## FeCoPd6 (P4/mmm)
PET-OMat-S (machine-learned potential) results
elastic stiffness constant C44: 89.65 GPa
polycrystalline Poisson's ratio ν (Hill average): 0.308
longitudinal sound velocity vl (polycrystalline): 4.611 km/s
transverse elastic wave velocity in the polycrystal: 2.429 km/s
Debye temperature derived from elastic moduli: 331.1 K

## Sn8PbSi (No. 82)
PET-OMAD-S (machine-learned potential) results
elastic stiffness constant C44: 22.72 GPa
polycrystalline Poisson's ratio ν (Hill average): 0.312
longitudinal sound velocity vl (polycrystalline): 3.326 km/s
transverse elastic wave velocity in the polycrystal: 1.738 km/s
Debye temperature derived from elastic moduli: 179.4 K

## BaCaAu2As2 (No. 164)
DFT (PBEsol) results
elastic stiffness constant C44: 29.48 GPa
polycrystalline Poisson's ratio ν (Hill average): 0.265
longitudinal sound velocity vl (polycrystalline): 3.678 km/s
transverse elastic wave velocity in the polycrystal: 2.081 km/s
Debye temperature derived from elastic moduli: 239.1 K

## Fe2Ni7 (No. 189)
EAM (force field) results
elastic stiffness constant C44: 3.49 GPa
polycrystalline Poisson's ratio ν (Hill average): 0.415
longitudinal sound velocity vl (polycrystalline): 5.335 km/s
transverse elastic wave velocity in the polycrystal: 2.028 km/s
Debye temperature derived from elastic moduli: 308.4 K

## MoPd3 (No. 139)
EAM (force field) results
elastic stiffness constant C44: 55.18 GPa
polycrystalline Poisson's ratio ν (Hill average): 0.401
longitudinal sound velocity vl (polycrystalline): 4.140 km/s
transverse elastic wave velocity in the polycrystal: 1.685 km/s
Debye temperature derived from elastic moduli: 227.5 K

## H4Pb2CuO4Br2 (P4mm)
SevenNet-l3i5 (machine-learned potential) results
elastic stiffness constant C44: 5.87 GPa
polycrystalline Poisson's ratio ν (Hill average): 0.323
longitudinal sound velocity vl (polycrystalline): 2.776 km/s
transverse elastic wave velocity in the polycrystal: 1.419 km/s
Debye temperature derived from elastic moduli: 185.6 K

## In4Bi (P-3m1)
MACE-MPA-0 (machine-learned potential) results
elastic stiffness constant C44: 3.29 GPa
polycrystalline Poisson's ratio ν (Hill average): 0.444
longitudinal sound velocity vl (polycrystalline): 2.191 km/s
transverse elastic wave velocity in the polycrystal: 0.697 km/s
Debye temperature derived from elastic moduli: 77.07 K

## ScGaCO (No. 166)
SevenNet-0 (machine-learned potential) results
elastic stiffness constant C44: 61.23 GPa
polycrystalline Poisson's ratio ν (Hill average): 0.284
longitudinal sound velocity vl (polycrystalline): 7.160 km/s
transverse elastic wave velocity in the polycrystal: 3.931 km/s
Debye temperature derived from elastic moduli: 567.9 K

## Mo2Ru3Ni (No. 187)
MACE-MPA-0 (machine-learned potential) results
elastic stiffness constant C44: 72.94 GPa
polycrystalline Poisson's ratio ν (Hill average): 0.345
longitudinal sound velocity vl (polycrystalline): 5.871 km/s
transverse elastic wave velocity in the polycrystal: 2.853 km/s
Debye temperature derived from elastic moduli: 395.2 K

## LaRhGa3 (I4mm)
PET-OMAD-S (machine-learned potential) results
elastic stiffness constant C44: 18.84 GPa
polycrystalline Poisson's ratio ν (Hill average): 0.386
longitudinal sound velocity vl (polycrystalline): 3.855 km/s
transverse elastic wave velocity in the polycrystal: 1.661 km/s
Debye temperature derived from elastic moduli: 208.7 K

## CoCu5 (P4/mmm)
EAM (force field) results
elastic stiffness constant C44: 78.74 GPa
polycrystalline Poisson's ratio ν (Hill average): 0.328
longitudinal sound velocity vl (polycrystalline): 4.764 km/s
transverse elastic wave velocity in the polycrystal: 2.412 km/s
Debye temperature derived from elastic moduli: 354.4 K

## Be3Cd3Se2Te4 (No. 156)
PET-MAD-S 1.6 (machine-learned potential) results
elastic stiffness constant C44: 15.10 GPa
polycrystalline Poisson's ratio ν (Hill average): 0.334
longitudinal sound velocity vl (polycrystalline): 3.607 km/s
transverse elastic wave velocity in the polycrystal: 1.800 km/s
Debye temperature derived from elastic moduli: 201.1 K

## AgBGeO4 (No. 82)
MACE-MPA-0+D3(BJ) (machine-learned potential) results
elastic stiffness constant C44: 24.30 GPa
polycrystalline Poisson's ratio ν (Hill average): 0.373
longitudinal sound velocity vl (polycrystalline): 5.644 km/s
transverse elastic wave velocity in the polycrystal: 2.541 km/s
Debye temperature derived from elastic moduli: 370.5 K

## NaLiIn2Se4 (No. 82)
PET-OMAD-S+D3(BJ) (machine-learned potential) results
elastic stiffness constant C44: 12.69 GPa
polycrystalline Poisson's ratio ν (Hill average): 0.412
longitudinal sound velocity vl (polycrystalline): 3.110 km/s
transverse elastic wave velocity in the polycrystal: 1.202 km/s
Debye temperature derived from elastic moduli: 135.4 K

## InGa3P2As2 (P-4m2)
PET-OMAD-S (machine-learned potential) results
elastic stiffness constant C44: 44.37 GPa
polycrystalline Poisson's ratio ν (Hill average): 0.282
Vickers hardness (empirical model): 5.176 GPa
longitudinal sound velocity vl (polycrystalline): 4.793 km/s
transverse elastic wave velocity in the polycrystal: 2.641 km/s
Debye temperature derived from elastic moduli: 309.8 K

## SbAlAs2 (P3m1)
MACE-MPA-0 (machine-learned potential) results
remark: doubtful: the cell is unstable against strain in DFT
elastic stiffness constant C44: 7.66 GPa
polycrystalline Poisson's ratio ν (Hill average): 0.312
longitudinal sound velocity vl (polycrystalline): 3.654 km/s
transverse elastic wave velocity in the polycrystal: 1.910 km/s
Debye temperature derived from elastic moduli: 200.9 K

## Au2CuZn4 (No. 166)
PET-MAD-S 1.6 (machine-learned potential) results
elastic stiffness constant C44: 12.88 GPa
polycrystalline Poisson's ratio ν (Hill average): 0.437
longitudinal sound velocity vl (polycrystalline): 3.260 km/s
transverse elastic wave velocity in the polycrystal: 1.093 km/s
Debye temperature derived from elastic moduli: 147.3 K

## SrMgSSe (No. 160)
MACE-MPA-0 (machine-learned potential) results
elastic stiffness constant C44: 32.31 GPa
polycrystalline Poisson's ratio ν (Hill average): 0.273
longitudinal sound velocity vl (polycrystalline): 4.870 km/s
transverse elastic wave velocity in the polycrystal: 2.723 km/s
Debye temperature derived from elastic moduli: 311.7 K

## BeHg2ZnTe4 (R3m)
DFT (PBEsol) results
elastic stiffness constant C44: 16.81 GPa
polycrystalline Poisson's ratio ν (Hill average): 0.326
longitudinal sound velocity vl (polycrystalline): 3.204 km/s
transverse elastic wave velocity in the polycrystal: 1.629 km/s
Debye temperature derived from elastic moduli: 175.7 K

## stannite Ag2CdGeSe4 (I-42m)
PET-MAD-S 1.6+D3(BJ) (machine-learned potential) results
elastic stiffness constant C44: 16.27 GPa
frequency of the highest optical mode at Γ in the computed cell: 266.3 1/cm
polycrystalline Poisson's ratio ν (Hill average): 0.391
longitudinal sound velocity vl (polycrystalline): 3.460 km/s
transverse elastic wave velocity in the polycrystal: 1.466 km/s
Debye temperature derived from elastic moduli: 166.7 K

## Zr4In2BO (No. 164)
MACE-MPA-0 (machine-learned potential) results
elastic stiffness constant C44: 58.82 GPa
polycrystalline Poisson's ratio ν (Hill average): 0.334
longitudinal sound velocity vl (polycrystalline): 5.029 km/s
transverse elastic wave velocity in the polycrystal: 2.508 km/s
Debye temperature derived from elastic moduli: 317.2 K

## Cs2ScCl5 (No. 123)
PET-OMAD-S (machine-learned potential) results
elastic stiffness constant C44: 6.04 GPa
polycrystalline Poisson's ratio ν (Hill average): 0.251
longitudinal sound velocity vl (polycrystalline): 2.677 km/s
transverse elastic wave velocity in the polycrystal: 1.544 km/s
Debye temperature derived from elastic moduli: 157.5 K

## AuCuF6 (R-3)
DFT (PBEsol) results
elastic stiffness constant C44: 24.67 GPa
polycrystalline Poisson's ratio ν (Hill average): 0.203
longitudinal sound velocity vl (polycrystalline): 3.045 km/s
transverse elastic wave velocity in the polycrystal: 1.858 km/s
Debye temperature derived from elastic moduli: 252.7 K

## ScHfTaO6 (No. 102)
MACE-MPA-0+D3(BJ) (machine-learned potential) results
elastic stiffness constant C44: 97.68 GPa
polycrystalline Poisson's ratio ν (Hill average): 0.299
longitudinal sound velocity vl (polycrystalline): 6.680 km/s
transverse elastic wave velocity in the polycrystal: 3.574 km/s
Debye temperature derived from elastic moduli: 516.2 K

## NaAg3ZrSe4 (P-43m)
HSE06 hybrid DFT results
elastic stiffness constant C44: 8.37 GPa
polycrystalline Poisson's ratio ν (Hill average): 0.330
longitudinal sound velocity vl (polycrystalline): 2.989 km/s
transverse elastic wave velocity in the polycrystal: 1.505 km/s
Debye temperature derived from elastic moduli: 164.5 K

## TiNb2CN2 (I4/mmm)
MACE-MPA-0 (machine-learned potential) results
elastic stiffness constant C44: 45.36 GPa
polycrystalline Poisson's ratio ν (Hill average): 0.349
longitudinal sound velocity vl (polycrystalline): 7.622 km/s
transverse elastic wave velocity in the polycrystal: 3.673 km/s
Debye temperature derived from elastic moduli: 558.5 K

## Mg4Ta2Pd3Pt3 (No. 123)
PET-OMat-S (machine-learned potential) results
elastic stiffness constant C44: 79.72 GPa
polycrystalline Poisson's ratio ν (Hill average): 0.320
longitudinal sound velocity vl (polycrystalline): 4.068 km/s
transverse elastic wave velocity in the polycrystal: 2.092 km/s
Debye temperature derived from elastic moduli: 275.9 K

## Ga3Al2P4As (No. 160)
GFN1-xTB (tight binding) results
elastic stiffness constant C44: 32.66 GPa
polycrystalline Poisson's ratio ν (Hill average): 0.270
Vickers hardness (empirical model): 5.520 GPa
longitudinal sound velocity vl (polycrystalline): 5.790 km/s
transverse elastic wave velocity in the polycrystal: 3.249 km/s
Debye temperature derived from elastic moduli: 383.3 K